According to r2SCAN, orthorhombic CsF6GeNa (Pbcm) has an E above hull of 1 meV per atom, an E_coh of 4.19 eV atom⁻¹ and a mass per unit volume of 3.94 g cm⁻³.
According to r²SCAN+U shifted to the HSE06 gap, trigonal Cl6CrNaZn (P-31c) has a long-wavelength refractive index of 1.82, an ε_inf of 3.32, a 589 nm refractive index of 1.86, a Δn (long-wavelength limit) of 0.038, an optical birefringence at 589 nm of 0.044 and a νd of 27.
At the r2SCAN level, a substitutional Ga impurity at the Al site (next to 11 Al and 1 Ge) in tetragonal Al8Ge (I4/mmm) (1 in every 24 substituted) shows a ΔE_sub of 0.21 eV.
According to MS-PBEl, cubic AlSnV6 (Pm-3) has a magnetic moment per atom of 0.32 μB per atom.
At the r²SCAN+rVV10 level, triclinic C20H10CoN12 (P-1) shows a Co 3d orbital occupancy per atom of 7.2, a centroid of the occupied Co 3d PDOS (E_VBM = 0) of -2.07 eV, a C 2p orbital occupancy per atom of 2.7, a centroid of the occupied C 2p PDOS (E_VBM = 0) of -5.58 eV, a N 2p orbital occupancy per atom of 3.4 and a centroid of the occupied N 2p PDOS (E_VBM = 0) of -4.93 eV.
According to r2SCAN, hexagonal Eu2O3 has a Eu 5d orbital occupancy per atom of 1.2, a centroid of the occupied Eu 5d PDOS (E_VBM = 0) of -2.92 eV, a Eu 4f orbital occupancy per atom of 6.2, a centroid of the occupied Eu 4f PDOS (E_VBM = 0) of -1.15 eV, an O 2p orbital occupancy per atom of 4.8 and a centroid of the occupied O 2p PDOS (E_VBM = 0) of -2.35 eV.
According to r²SCAN+SOC, tetragonal In5PtZr (P4/mmm) has a volume of 22.2 Å3/atom.
At the r²SCAN+SOC level, orthorhombic B2Fe6Si (Immm) shows a magnetic polarization J (spin only) of 1.76 T.
At the r²SCAN+rVV10 with HSE06 band edges level, Co on Sc's site in CuScSb2S5 (Cmc21) (in the growth that favours it most) shows a defect formation energy at mid-gap of 0.98 eV.
At the r²SCAN+rVV10 level, monoclinic C16H6S6 (P21/c) shows an avg. Bader vol. (C) of 10.6 Å³, an avg. Bader vol. (H) of 6.4 Å³ and an avg. Bader vol. (S) of 24.4 Å³.
At the r2SCAN level, K3Na2HgF9 (P-3m1) shows a K 3p orbital occupancy per atom of 6.0, a centroid of the occupied K 3p PDOS (E_VBM = 0) of -10.56 eV, a Hg 5d orbital occupancy per atom of 9.3, a centroid of the occupied Hg 5d PDOS (E_VBM = 0) of -6.40 eV, a F 2p orbital occupancy per atom of 5.7 and a centroid of the occupied F 2p PDOS (E_VBM = 0) of -2.03 eV.
According to r²SCAN with HSE06 band edges, an O vacancy in tetragonal FK3O4Se (I4/mcm) (under the most favorable growth conditions for the defect) (remark: further charges may be stable) has a charge-state +1 formation energy (EF at the VB maximum) of -1.08 eV and a charge-state 0 formation energy (EF at the VB maximum) of 0.25 eV.
According to r2SCAN, orthorhombic AgAu2Sc (Pmmn) has an average Bader charge of Sc of 1.70 e, an average Bader charge of Ag of -0.10 e and an average Bader charge of Au of -0.80 e.
According to r2SCAN, orthorhombic Ba2PdZn3 (Fmmm) has a resistivity–mean free path product along the worst axis of 21.8 ×10⁻¹⁶ Ω m².
At the r²SCAN+rVV10 level, AgCuGa2Te2Se2 (C2) shows a centroid of the occupied Se 4p PDOS (E_VBM = 0) of -3.56 eV.
At the r²SCAN+rVV10 level, orthorhombic AuF2 (Cmce) (absolute temperature 300 K) shows an a-axis lattice thermal conductivity of a single 100 nm grain of 4.9 W/mK, a κL along b in a single 100 nm grain of 0.89 W/mK and a lattice thermal conductivity along the c axis within a single 100 nm grain of 3.4 W/mK.
At the HSE06 level, orthorhombic CoO8Rh2Te (Cmmm) shows a largest absolute integrated magnetization in any Co atomic sphere of 2.99 Bohr magnetons, a largest absolute integrated magnetization in any O atomic sphere of 0.37 Bohr magnetons and a largest absolute integrated magnetization in any Rh atomic sphere of 0.27 Bohr magnetons.
According to r²SCAN+rVV10, monoclinic Ba3CaSr2Te6 (C2/m) has an E above hull of 17 meV per atom, an E_coh of 4.36 eV atom⁻¹, a mass per unit volume of 4.92 g cm⁻³ and a formation energy E_f calculated with spin–orbit coupling (SOC) of -2.034 eV atom⁻¹.
At the B3LYP+SOC level, monoclinic ordered MgAsS2Br0.5Cl0.5 (Cm) (remark: without LO-TO splitting) shows an ω_max(Γ) of 397 cm⁻¹.
At the revTPSS level, L12 IrMn3 (Pm-3m) shows a magnetic moment per atom of 0.37 μB per atom.
At the r²SCAN+rVV10 level, the cubic ordered In0.25Al0.75Sb (100) surface (P-43m) (terminated by In (out of InAl) over 2 Sb, from the bulk band edges) shows a surface EA of 3.43 eV.
According to r²SCAN+rVV10, a self-trapped electron in Mg2HgSe3 (Cc) (remark: no self-trapped carrier was found) has an EST of 0.00 eV.
According to HSE06+D3(BJ), triclinic C6H8F4Hg2N2 (P-1) has a calculated bandgap of 3.96 eV.
According to r²SCAN+SOC, electrons as charge carriers in hexagonal Ba4Br6O (P63mc) has a maximum PF/τ at room temperature of 13 ×10¹⁰ W/(m K² s), a maximum PF/τ at 600 K of 25 ×10¹⁰ W/(m K² s) and a maximum PF/τ at 900 K of 30 ×10¹⁰ W/(m K² s).